With r2SCAN+rVV10, we obtain for C<sub>14</sub>H<sub>9</sub>F<sub>5</sub>N<sub>2</sub>O<sub>2</sub> (#4) a H–N nearest-neighbor distance of 1.01 angstrom, a C–H nearest-neighbor distance of 1.08 angstrom, a C–O nearest-neighbor distance of 1.24 angstrom, a C–F nearest-neighbor distance of 1.33 angstrom and a shortest C–C distance of 1.38 angstrom.

With DFT-r2SCAN, we obtain for MnPd<sub>6</sub>Al (#123) a Pd–Al nearest-neighbor distance of 2.72 angstrom, a shortest Pd–Pd distance of 2.72 angstrom and a Mn–Pd nearest-neighbor distance of 2.76 angstrom.

With DFT-r2SCAN, we obtain for Hf<sub>2</sub>(CN<sub>2</sub>)N<sub>2</sub> (#164) a C–N nearest-neighbor distance of 1.23 angstrom and a Hf–N nearest-neighbor distance of 2.08 angstrom.

Calculations on EuCu<sub>2</sub>Si<sub>2</sub> (#139) with DFT-r2SCAN yield a Cu–Si nearest-neighbor distance of 2.40 angstrom, a shortest Si–Si distance of 2.40 angstrom and a Eu–Si nearest-neighbor distance of 3.13 angstrom.

With r2SCAN+U, we obtain for Ra<sub>3</sub>NpO<sub>6</sub> (#12) a Np–O nearest-neighbor distance of 2.07 angstrom and a Ra–O nearest-neighbor distance of 2.68 angstrom.

Calculations on Ag4ZnSn (P4/mmm) with DFT-r2SCAN yield an Ag–Zn nearest-neighbor distance of 2.70 angstrom, a shortest Ag–Ag distance of 2.89 angstrom and a shortest Sn–Sn distance of 3.07 angstrom.

Calculations on YIrH<sub>5</sub> (#71) with DFT-r2SCAN yield an Ir–H nearest-neighbor distance of 1.66 angstrom and an Y–H nearest-neighbor distance of 2.34 angstrom.

Calculations on Pb<sub>2</sub>DyUS<sub>6</sub> (#146) with r2SCAN+rVV10 yield a U–S nearest-neighbor distance of 2.61 angstrom, a Dy–S nearest-neighbor distance of 2.69 angstrom and a Pb–S nearest-neighbor distance of 2.94 angstrom.

Calculations on Ba<sub>3</sub>TaAs<sub>3</sub>O (#62) with r2SCAN+rVV10 yield a Ta–O nearest-neighbor distance of 1.86 angstrom, a Ta–As nearest-neighbor distance of 2.46 angstrom and a Ba–O nearest-neighbor distance of 2.65 angstrom.

With DFT-r2SCAN, we obtain for Sc6CoRu (I4/mmm) a Sc–Co nearest-neighbor distance of 2.75 angstrom, a Sc–Ru nearest-neighbor distance of 2.75 angstrom and a shortest Sc–Sc distance of 3.02 angstrom.

Calculations on Sc<sub>11</sub>Rh<sub>4</sub>In<sub>9</sub> (#65) with DFT-r2SCAN yield a Sc–Rh nearest-neighbor distance of 2.62 angstrom, a Rh–In nearest-neighbor distance of 2.90 angstrom and a Sc–In nearest-neighbor distance of 3.01 angstrom.

Calculations on C14 Laves phase ThMn2 (P63/mmc) with DFT-r2SCAN yield a shortest Mn–Mn distance of 2.78 angstrom and a Th–Mn nearest-neighbor distance of 3.26 angstrom.

With r2SCAN+rVV10, we obtain for CsLaI4 (#36) a La–I nearest-neighbor distance of 3.04 angstrom and a Cs–I nearest-neighbor distance of 3.85 angstrom.

Calculations on Sr<sub>2</sub>MgRh<sub>4</sub>P<sub>3</sub> (#115) with DFT-r2SCAN yield a Rh–P nearest-neighbor distance of 2.32 angstrom, a Mg–Rh nearest-neighbor distance of 2.54 angstrom and a Sr–Rh nearest-neighbor distance of 3.10 angstrom.

With r2SCAN+rVV10, we obtain for C<sub>6</sub>H<sub>9</sub>BrN<sub>4</sub>O (#2) a H–O nearest-neighbor distance of 0.98 angstrom, a H–N nearest-neighbor distance of 1.03 angstrom, a C–H nearest-neighbor distance of 1.08 angstrom, a C–N nearest-neighbor distance of 1.33 angstrom, a shortest C–C distance of 1.39 angstrom and a H–Br nearest-neighbor distance of 2.28 angstrom.

With r2SCAN+rVV10, we obtain for In(SH)Se (#36) a H–S nearest-neighbor distance of 1.36 angstrom, an In–S nearest-neighbor distance of 2.63 angstrom and an In–Se nearest-neighbor distance of 2.63 angstrom.

With DFT-r2SCAN, we obtain for CoPd2Pt5 (I4/mmm) a Co–Pt nearest-neighbor distance of 2.72 angstrom, a shortest Pt–Pt distance of 2.72 angstrom and a shortest Pd–Pd distance of 2.75 angstrom.

Calculations on CsLiHfSe<sub>3</sub> (#11) with r2SCAN+rVV10 yield a Li–Se nearest-neighbor distance of 2.48 angstrom, a Hf–Se nearest-neighbor distance of 2.58 angstrom and a Cs–Se nearest-neighbor distance of 3.56 angstrom.

Calculations on Nb3Fe7CoAl (P3m1) with DFT-r2SCAN yield a shortest Fe–Fe distance of 2.38 angstrom, a Fe–Co nearest-neighbor distance of 2.40 angstrom, a Nb–Fe nearest-neighbor distance of 2.77 angstrom and a Fe–Al nearest-neighbor distance of 2.78 angstrom.

With DFT-r2SCAN, we obtain for Au<sub>3</sub>Sb (#63) an Au–Sb nearest-neighbor distance of 2.83 angstrom and a shortest Au–Au distance of 2.84 angstrom.

Calculations on Nd<sub>2</sub>Cu(SO<sub>4</sub>)<sub>2</sub>(TeO<sub>3</sub>)<sub>2</sub> (#2) with DFT-r2SCAN yield a S–O nearest-neighbor distance of 1.46 angstrom, a Te–O nearest-neighbor distance of 1.89 angstrom, a Cu–O nearest-neighbor distance of 1.94 angstrom and a Nd–O nearest-neighbor distance of 2.39 angstrom.

Calculations on RbAgCu<sub>2</sub>Br<sub>4</sub> (#23) with r2SCAN+rVV10 yield a Cu–Br nearest-neighbor distance of 2.27 angstrom, an Ag–Br nearest-neighbor distance of 2.71 angstrom and a Rb–Br nearest-neighbor distance of 3.43 angstrom.

Calculations on KLiThS3 (Cmcm) with r2SCAN+rVV10 yield a Li–S nearest-neighbor distance of 2.38 angstrom, a Th–S nearest-neighbor distance of 2.78 angstrom and a K–S nearest-neighbor distance of 3.22 angstrom.

With DFT-r2SCAN, we obtain for Sc<sub>2</sub>AuSn (#139) a Sc–Au nearest-neighbor distance of 3.04 angstrom and a Sc–Sn nearest-neighbor distance of 3.04 angstrom.

Calculations on LiPd (#187) with DFT-r2SCAN yield a Li–Pd nearest-neighbor distance of 2.61 angstrom.

Calculations on Ca<sub>3</sub>ScTa<sub>3</sub>N<sub>8</sub> (#166) with DFT-r2SCAN yield a Ta–N nearest-neighbor distance of 2.10 angstrom, a Sc–N nearest-neighbor distance of 2.18 angstrom and a Ca–N nearest-neighbor distance of 2.42 angstrom.

Calculations on NiRh5In6 (P2/m) with DFT-r2SCAN yield a Rh–In nearest-neighbor distance of 2.75 angstrom and a Ni–In nearest-neighbor distance of 2.76 angstrom.

With r2SCAN+rVV10, we obtain for Ba<sub>2</sub>GeSe<sub>4</sub> (#11) a Ge–Se nearest-neighbor distance of 2.34 angstrom and a Ba–Se nearest-neighbor distance of 3.24 angstrom.

Calculations on Sc<sub>6</sub>AgAl<sub>5</sub> (#65) with DFT-r2SCAN yield a Sc–Ag nearest-neighbor distance of 2.93 angstrom and a Sc–Al nearest-neighbor distance of 2.93 angstrom.

Calculations on YInSeS (#160) with r2SCAN+rVV10 yield an Y–S nearest-neighbor distance of 2.70 angstrom, an Y–Se nearest-neighbor distance of 2.91 angstrom and an In–Se nearest-neighbor distance of 3.10 angstrom.

Calculations on TiTaMoRu (#99) with DFT-r2SCAN yield a Ti–Mo nearest-neighbor distance of 2.72 angstrom, a Ti–Ru nearest-neighbor distance of 2.72 angstrom and a Ta–Ru nearest-neighbor distance of 2.73 angstrom.

With DFT-r2SCAN, we obtain for Ta<sub>3</sub>Ga (#82) a Ta–Ga nearest-neighbor distance of 2.63 angstrom.